| Crystal | Symmetry | Functional | Exfoliation energy without relaxing the layer [meV/Å²] | Layer spacing in the crystal [Å] | Shortest contact between layers [Å] |
|---|---|---|---|---|---|
| Ca(BC$_{4}$N$_{4}$)$_{2}$·3H$_{2}$O | P$\bar{1}$, No. 2 | r2SCAN+rVV10 | 40.7 | 7.79 | 1.88 |
| Na$_{2}$C$_{6}$O$_{4}$Br$_{2}$·4H$_{2}$O | P$\bar{1}$, No. 2 | r2SCAN+rVV10 | 44.2 | 7.09 | 1.79 |
| KF·2H$_{2}$O | Pmc2$_{1}$, No. 26 | r2SCAN+rVV10 | 104.7 | 5.10 | 1.70 |
| RbHg$_{3}$Cl$_{7}$ | C2/m, No. 12 | r2SCAN+rVV10 | 49.6 | 5.39 | 3.02 |